Formula  Symmetry  Functional  Remark  net magnetic moment μ [μ_B/atom]
cuprorivaite (calcium copper tetrasilicate)  -  r2SCAN meta-GGA  -  0.06
CaAg4MgO4  C2  r2SCAN meta-GGA  -  0.00
CsBaTa3Ru8In2Sn5  Pmm2  r2SCAN+rVV10  the magnetic order is undecided  0.04
CdCl2-type nickel diiodide  -  RPBE  in its own antiferromagnetic order  0.00
K3BaNb4O12  Im-3m  r2SCAN meta-GGA  -  0.00
Cr2NiPt6  No. 69  r2SCAN meta-GGA  -  0.00
NpIr2Si2  P4/nmm  r2SCAN+SOC  not the ground state  0.67
AsCdSb  No. 33  r2SCAN meta-GGA  -  0.00
CaY2Th4Se12  P-31m  r2SCAN+rVV10  -  0.00
Bi2Co  No. 12  r2SCAN+rVV10  -  0.00
Fe8GaHf3  No. 160  r2SCAN meta-GGA  -  1.28
F6RhSr  No. 148  r2SCAN meta-GGA  -  0.12
C14 Laves phase ScTc2  No. 194  r2SCAN meta-GGA  -  0.00
CuPt-ordered GaAlAs2  R3m  r2SCAN meta-GGA  -  0.00
CsEuSe3Zn  No. 63  r2SCAN+rVV10  -  0.00
Li2Pb5Cl12  C2/m  r2SCAN+rVV10  -  0.00
Y5CoAg4  P4/mmm  r2SCAN meta-GGA  -  0.00
CdCl2Cu2O6Se2  No. 15  r2SCAN+U  -  0.00
K2Ag2NiCl6  C2/m  r2SCAN+U+rVV10  -  0.18
Ni2S5Y2  No. 84  r2SCAN+rVV10  -  0.00
AcAl2O6Pr  No. 225  r2SCAN meta-GGA  4f moments left out  0.00
CoGaMn  No. 107  r2SCAN meta-GGA  -  1.67
Pr3HfSb5  P63/mcm  r2SCAN meta-GGA  4f moments left out  0.00
CoHfInNi  No. 216  r2SCAN meta-GGA  -  0.49